Crystal; Symmetry; Method; Quadrupole coupling size (Bi) [MHz]; Highest NQR line (Bi) [MHz]
Sr2Au4Ge3Bi; P-4m2; DFT-r2SCAN; 271; 45.2